First-principles data

- NbW2MoS8 (Cm), P-on-S substitution (site 6 of 8), dopant: P, 12.5%: r2SCAN+D3(BJ) lattice constant a 24.50 Å, lattice constant b 3.227 Å, lattice constant c 5.608 Å, mean distance from the doped site to its 3 nearest neighbours 2.405 Å, change in volume per atom -0.652 %
- Cr3Si-type Mo3Al, at 3 GPa: DFT-PBEsol lattice constant a 4.900 Å, density 8.885 g/cm³, mean distance to the nearest neighbour 2.523 Å, shortest distance from Mo to its first shell of neighbours 2.450 Å, longest distance from Mo to its first shell of neighbours 3.001 Å, change in volume -1.213 %; vs experiment: Mo3Al (cP8, Pm-3n) at ambient pressure: a = 4.96 Å; Mo3Al (Pm-3n) at ambient pressure: density 8.619 g/cm³ (X-ray)